crystal; space group; theory; max. polar LO freq. [cm⁻¹]
luzonite-type Ga3InP4; -; DFT-r2SCAN; 379
Fe4Sm2Ba2O11; Cmmm; r²SCAN+U and HSE06; 762
InYBaO4; P21/c; DFT-r2SCAN; 647
ScMg2PN4; Pmn21; DFT-r2SCAN; 978
Cr3P4O14; P-1; r²SCAN+U and HSE06; 1314
ScNaGe2O6 pyroxene; -; DFT-r2SCAN; 936
Ga2MgGeN4; I-42m; DFT-r2SCAN; 787
CuMn2P2O8; P-1; r²SCAN+U and HSE06; 1161
Ba3S4I2; C2/c; r²SCAN and r²SCAN+rVV10; 215
SrDy2O4; Pnma; DFT-r2SCAN; 625
SnCrSr2O6; C2/m; r²SCAN+U and HSE06; 784
Sr5Se7; P-1; r²SCAN and r²SCAN+rVV10; 257
Nb3Ba7O15; P1; r²SCAN and HSE06; 800
In2Te3; Imm2; r²SCAN and r²SCAN+rVV10; 197
Th3N4; R-3m; DFT-r2SCAN; 627
PtNa2Se2; Cmc21; DFT-r2SCAN; 234
Er4Na5Si4O16F; I-4; DFT-r2SCAN; 1041
Ruddlesden–Popper Ta2SrLi2O7; Cmcm; DFT-r2SCAN; 921
Rb2(H3PO4)(SeO4); Pc; DFT-r2SCAN; 2778
Pt2ZrO6; P-31m; DFT-r2SCAN; 697
ZnAg2SrF8; P-1; r²SCAN and HSE06; 519
Ba2NbN3; C2/c; DFT-r2SCAN; 900
InGeWO6; P42nm; r²SCAN+U and HSE06; 810
K2TeI6; P21/c; r²SCAN and r²SCAN+rVV10; 177
CaCs2H4; I4/mmm; DFT-r2SCAN; 1104
RbCrCl3; P-1; r²SCAN+U+rVV10 and HSE06; 341
YBi2O4Cl; P4/mmm; DFT-r2SCAN; 554
SrVO2(PO4); P21/c; DFT-r2SCAN; 1168
Ba2Mn2Sb2O; P63/mmc; r²SCAN+rVV10 and PBEsol+U; 597
In2Ag2Te3S; C2; r²SCAN and r²SCAN+rVV10; 310
Hf3ZrO8; I-42m; DFT-r2SCAN; 730
Mg3VO4; Cmmm; PBEsol+U; 679